{"formula": "hexagonal cupric selenide (CuSe)", "sg": "P63mc", "xc": "r2SCAN", "wavelength (dip in reflectance) [nm]": 490, "reflectance (dip in reflectance) [%]": 15}
{"formula": "cubic Ag3CrO4F", "sg": "P-43m", "case": "electrons", "xc": "HSE06 + SOC", "Seebeck coefficient at 300 K (doping 1e+18 per cm³) [μV/K]": -669, "Seebeck coefficient at 300 K (doping 1e+19 per cm³) [μV/K]": -471, "Seebeck coefficient at 300 K (doping 1e+20 per cm³) [μV/K]": -276, "Seebeck coefficient at 300 K (doping 1e+21 per cm³) [μV/K]": -110}
{"formula": "rhombohedral gold(III) oxide chloride (AuOCl)", "sg": "R-3", "case": "temperature: 600 K", "xc": "r2SCAN", "cubic forces at classical thermal displacements percent of harmonic": 22, "four phonon percent of heat carrying phonons scattering": 19, "tunnelling percent of conductivity": 12}
{"formula": "CaCdGa3", "sg": "I-4m2", "xc": "LDA", "formation energy [eV per atom]": -0.38}
{"formula": "orthorhombic BaO3", "sg": "Aea2", "case": "at 5 gigapascals", "xc": "PBEsol", "remark": "without LO-TO splitting", "highest zone-center phonon [cm⁻¹]": 935}
{"formula": "tetragonal ordered KI0.25Cl0.25Br0.5", "sg": "I-4", "case": "(001) biaxial strain, ε∥ = +2.25%, ε⊥ = 0", "xc": "HSE06", "theoretical band gap [eV]": 4.88}
{"formula": "WSeS", "sg": "P-3m1", "xc": "r2SCAN", "rms displacement along one axis (S, 0 K) [pm]": 4.3, "rms displacement along one axis (S, 300 K) [pm]": 7.4, "rms displacement along one axis (Se, 0 K) [pm]": 3.6, "rms displacement along one axis (Se, 300 K) [pm]": 7.2, "rms displacement along one axis (W, 0 K) [pm]": 2.7, "rms displacement along one axis (W, 300 K) [pm]": 6.4}
{"formula": "FeNi4Rh", "sg": "Amm2", "xc": "r2SCAN", "site moments (Fe) [μB]": 3.16, "site moments (Rh) [μB]": 0.81}
{"formula": "Zr(0001) deposited on K2O(111)", "xc": "r2SCAN+rVV10", "remark": "this method failed a lab check: work of separation", "work of separation [J/m²]": 0.38}
{"formula": "Pnma Sb2S3(100) on F-43m GaN(110)", "xc": "r2SCAN+rVV10", "work of separation [J/m²]": 0.539, "shortest distance across [Å]": 2.22, "interface dipole [eV]": -0.294}
{"formula": "LuVAsO", "sg": "Pmma", "xc": "r2SCAN+D3(BJ)", "electron effective mass [electron masses]": 1.14}
{"formula": "cubic HfZrFeCu", "sg": "F-43m", "xc": "r2SCAN + SOC", "orbital moments (spins along a, Hf) [μB]": -0.020, "orbital moments (spins along a, Zr) [μB]": -0.027, "orbital moments (spins along a, Fe) [μB]": 0.025, "orbital moments (spins along a, Cu) [μB]": 0.006}
{"formula": "orthorhombic K2Ag(HF2)I2", "sg": "C2221", "case": "(150) surface", "xc": "r2SCAN+rVV10", "surface energy [J/m²]": 0.25}
{"formula": "monoclinic Sr3ScP3", "sg": "P21/c", "case": "O dopant on a P site, Wyckoff position 4e at (0.38, 0.08, 0.66)", "xc": "r2SCAN+rVV10 with HSE06 band edges", "emission width at 300 K (hole capture at charge 0) [eV]": 0.42}
{"formula": "SrCF", "sg": "C2/m", "case": "F vacancy", "xc": "r2SCAN with HSE06 band edges", "zero phonon line (hole capture at charge 0) [eV]": 3.92, "mean phonon energy (hole capture at charge 0) [meV]": 29, "emission peak if radiative (hole capture at charge 0) [eV]": 2.76}
{"formula": "PbIBr", "sg": "Pnma", "xc": "r2SCAN+rVV10", "mean phonon frequency (Pb) [cm-1]": 52, "mean phonon frequency (I) [cm-1]": 71, "mean phonon frequency (Br) [cm-1]": 100}
{"formula": "hexagonal Ti2PbC", "sg": "P63/mmc", "xc": "r2SCAN", "vibrational free energy (50 K) [meV/atom]": 53, "vibrational free energy (100 K) [meV/atom]": 50, "vibrational free energy (200 K) [meV/atom]": 37, "vibrational free energy (298 K) [meV/atom]": 16, "vibrational free energy (600 K) [meV/atom]": -89, "vibrational free energy (1000 K) [meV/atom]": -285}
{"formula": "orthorhombic CaAg3Sb2", "sg": "Immm", "xc": "r2SCAN", "mean Bader charge (Ca) [e]": 1.42, "mean Bader charge (Ag) [e]": -0.14, "mean Bader charge (Sb) [e]": -0.50}
{"formula": "orthorhombic Ca5YAg3", "sg": "Amm2", "xc": "PET-OMat-S (machine-learned potential)", "formation energy [eV per atom]": -0.21}
{"formula": "SeO2", "sg": "P42/mbc", "case": "electrons", "xc": "r2SCAN + SOC", "highest power factor over relaxation time (300 K) [×10¹⁰ W/(m K² s)]": 11, "highest power factor over relaxation time (600 K) [×10¹⁰ W/(m K² s)]": 21, "highest power factor over relaxation time (900 K) [×10¹⁰ W/(m K² s)]": 31}
{"formula": "TiNbSn", "sg": "I4/mmm", "xc": "r2SCAN", "states at Fermi level with spin-orbit coupling [per eV per atom]": 0.60}
{"formula": "tetragonal Sr2MgRh3As4", "sg": "P-4m2", "xc": "r2SCAN", "interband ε2 (0.5 eV)": 64, "interband ε2 (0.75 eV)": 39, "interband ε2 (1 eV)": 25, "interband ε2 (1.25 eV)": 18, "interband ε2 (1.5 eV)": 14, "interband ε2 (2 eV)": 7.0}
{"formula": "Li5AsS4Br2", "sg": "Amm2", "xc": "r2SCAN shifted to the HSE06 gap", "onset of direct absorption at 1 per μm [eV]": 3.57, "theoretical onset above band gap [eV]": 0.35, "onset of direct absorption at 10 per μm [eV]": 3.96, "direct absorption at 589 nm [per μm]": 0.00, "efficiency of an ideal solar cell 0.5 μm thick by direct absorption [%]": 1.2}
{"formula": "BaSc(AsO4)2", "sg": "C2/m", "xc": "r2SCAN", "other spins edge below the valence band top [eV]": 0.02, "other spins edge above the conduction band bottom [eV]": 3.33}
{"formula": "rhombohedral ordered TlI0.5Cl0.5", "sg": "R3m", "xc": "r2SCAN shifted to the HSE06 gap + SOC", "theoretical onset above band gap [eV]": 0.33, "onset of direct absorption at 10 per μm [eV]": 3.14, "direct absorption at 589 nm [per μm]": 0.00, "efficiency of an ideal solar cell 0.5 μm thick by direct absorption [%]": 8.5}
{"formula": "orthorhombic ZrNiSi", "sg": "Pnma", "xc": "r2SCAN + SOC", "remark": "The undoped crystal's own electrons and holes change the coefficient by 10 μV/K or more up to 10²¹ per cm³ at 300 K, up to 10²¹ at 600 K and up to 10²¹ at 900 K, and the second set's often at heavier doping and lower temperature too. Those values, of which some even have their sign reversed, hang on the overlap, and on giving electrons and holes the same relaxation time. HSE06 gives these bands no gap", "undoped Seebeck coefficient (a, 300 K) [μV/K]": 9, "undoped Seebeck coefficient (a, 600 K) [μV/K]": -1, "undoped Seebeck coefficient (a, 900 K) [μV/K]": -20, "undoped Seebeck coefficient (b, 300 K) [μV/K]": -41, "undoped Seebeck coefficient (b, 600 K) [μV/K]": -39, "undoped Seebeck coefficient (b, 900 K) [μV/K]": -32}
{"formula": "triclinic C10H7F2MnO2", "sg": "P-1", "xc": "HSE06", "theoretical band gap [eV]": 4.68}
{"formula": "Mg0.6875Hg0.3125Se/Ga0.75Al0.25Sb heterojunction, pseudomorphic on CdSe(110)", "xc": "HSE06 + SOC", "remark": "this method failed a lab check: barrier for electrons", "electron barrier from the first layer into the second [eV]": 0.702}
{"formula": "C4H3NO4S4", "sg": "P21/c", "xc": "r2SCAN+rVV10 shifted to the HSE06 gap", "refractive index at long wavelengths": 2.02, "electronic permittivity": 4.10, "refractive index at 589 nm": 2.40, "birefringence at long wavelengths": 0.503, "birefringence at 589 nm": 0.887, "onset of direct absorption at 1 per μm [eV]": 2.24}
{"formula": "tetragonal La2AgZn3Ga4", "sg": "P-4m2", "xc": "r2SCAN", "plasma frequency [eV]": 4.75, "rms Fermi velocity [×10⁵ m/s]": 7.27, "resistivity times mean free path [×10⁻¹⁶ Ω m²]": 16.3, "lowest plasma frequency [eV]": 4.16, "highest plasma frequency [eV]": 5.01, "resistivity times mean free path along best axis [×10⁻¹⁶ Ω m²]": 14.3}
{"formula": "cubic GaAlSn", "sg": "F-43m", "xc": "r2SCAN", "electrons per atom (filled shells, Sn 5s)": 1.4, "band centre from the Fermi level (filled shells, Sn 5s) [eV]": -7.09, "electrons per atom (filled shells, Sn 5p)": 2.4, "band centre from the Fermi level (filled shells, Sn 5p) [eV]": -3.27}
{"formula": "tetragonal ordered Cs0.8Rb0.2Br", "sg": "I4/mmm", "xc": "HSE06", "theoretical band gap [eV]": 5.52}